Calculated properties

WTa3 (P4/mmm, tetragonal) / PBE / DOS near E_F (about ±0.2 eV): 1.047 states/eV per atom / mean Fermi velocity ⟨v_F⟩: 5.715 10⁵ m/s
AlBN2 (R3m, rhombohedral), ε_[0001] = +0.5%, uniaxial / PBEsol / energy difference ΔE with respect to the unstrained lattice: 0.380 meV per atom / uniaxial normal stress (compression negative): 3.178 GPa
RaV2N4 (I4/mmm) / r2SCAN / slope of wavenumber versus pressure for the highest mode at the Brillouin zone centre: 4.54 cm⁻¹ per GPa / Grüneisen parameter γ of the highest Γ-point mode: 0.52 / Raman pressure coefficient ∂ω/∂p (highest-frequency Raman line): 4.54 cm⁻¹ per GPa / bulk modulus from hydrostatic compression: 121 GPa / frequency of the highest optical mode at q = 0 neglecting LO–TO splitting: 1060 cm^-1
Nb2Pd (Fmmm, orthorhombic), wavelength: 633, thickness: 10 / PBEsol, from the optical spectrum / plasma frequency of the Drude term: 6.00 eV
epsilon-GaSe / r2SCAN+rVV10 / CBM effective mass: 0.26 m_e [expt.: GaSe (phase not stated): electron mass 0.5 m_e (in the basal plane, indirect-gap conduction band minimum)]
Al4As3Sb (P3m1) / LDA / reciprocal of the direction-averaged inverse hole effective mass: 0.252 m_e
Cs2Zn10P3Br13 (Cm, monoclinic) / r2SCAN+rVV10 / atomic volume: 28.4 Å³/atom
Zn5S3Se2 (R3m, rhombohedral), (11-20) surface plane, 3.9-Å-thick slab / PET-MAD-S 1.6 (machine-learned potential) / surface formation energy: 0.39 J m-2